First-principles data

compound  symmetry  method  result  measured
Cs2 F5 Fe1  P4/mmm, tetragonal  r²SCAN+U  formation energy relative to the convex hull 0.0 meV/atom; ρ$_{calc}$ 3.95 g/cm^3  -
Al1 K1 Mo2 O8  P$\bar{3}$m1, trigonal  r2SCAN  formation energy relative to the convex hull 0.0 meV/atom; cohesive energy 5.64 eV/atom; ρ$_{calc}$ 3.42 g/cm^3  density = 3.4 g/cm³ (X-ray density)
Np3 O9 Rb1  Pm, monoclinic  r2SCAN  formation energy relative to the convex hull 35 meV/atom; cohesive energy 6.02 eV/atom; ρ$_{calc}$ 6.78 g/cm^3; formation energy with SOC -3.042 eV/atom  -
CsRbK2V2O7  C2/m  r2SCAN  formation energy relative to the convex hull 37 meV/atom; cohesive energy 4.93 eV/atom; ρ$_{calc}$ 3.36 g/cm^3  -
CuHAsO4·H2O  P-1  r²SCAN+rVV10  formation energy relative to the convex hull 0.0 meV/atom; cohesive energy 3.96 eV/atom; ρ$_{calc}$ 3.73 g/cm^3  density = 3.65 g/cm³
Np1 O12 Tl2 U3  R$\bar{3}$m, rhombohedral  r²SCAN+U  formation energy relative to the convex hull 65 meV/atom; ρ$_{calc}$ 7.12 g/cm^3  -
Al1 O4 V1  Pnc2, orthorhombic  r2SCAN  formation energy relative to the convex hull 60 meV/atom; cohesive energy 6.07 eV/atom; ρ$_{calc}$ 4.27 g/cm^3  -
Al1 Mn1 Rb1 Te3  Cmcm, orthorhombic  r²SCAN+rVV10  formation energy relative to the convex hull 43 meV/atom; cohesive energy 3.38 eV/atom; ρ$_{calc}$ 4.69 g/cm^3; formation energy with SOC -0.782 eV/atom  -
Ca2 H1 K2 Na1 O20 Si7 Ti1  P$\bar{1}$, triclinic  r2SCAN  formation energy relative to the convex hull 0.0 meV/atom; cohesive energy 6.00 eV/atom; ρ$_{calc}$ 2.81 g/cm^3  density = 2.82 g/cm³ (tinaksite)
Rb2LiInH6  Fm-3m  r2SCAN  formation energy relative to the convex hull 35 meV/atom; cohesive energy 2.15 eV/atom; ρ$_{calc}$ 3.43 g/cm^3  -
Cl4 Cs2 Mg1  Pnma, orthorhombic  r²SCAN+rVV10  formation energy relative to the convex hull 30 meV/atom; cohesive energy 3.55 eV/atom; ρ$_{calc}$ 3.08 g/cm^3  -
Be1 K1 Sb1 Se3  P2$_{1}$/m, monoclinic  r²SCAN+rVV10  formation energy relative to the convex hull 60 meV/atom; cohesive energy 3.41 eV/atom; ρ$_{calc}$ 4.04 g/cm^3; formation energy with SOC -0.791 eV/atom  -
Sc7Cl12  R3  r2SCAN  formation energy relative to the convex hull 22 meV/atom; cohesive energy 4.40 eV/atom; ρ$_{calc}$ 2.82 g/cm^3  -
double perovskite Sr$_{2}$FeNbO$_{6}$  I4/m, tetragonal  r²SCAN+U  formation energy relative to the convex hull 0.0 meV/atom; ρ$_{calc}$ 5.57 g/cm^3  -
Ru3 Sb2 Zr2  R3m, rhombohedral  r2SCAN  formation energy relative to the convex hull 0.0 meV/atom; cohesive energy 5.75 eV/atom; ρ$_{calc}$ 9.42 g/cm^3; formation energy with SOC -0.694 eV/atom  -
Cs4La3ErS8  R-3m  r²SCAN+rVV10  formation energy relative to the convex hull 13 meV/atom; ρ$_{calc}$ 4.56 g/cm^3  -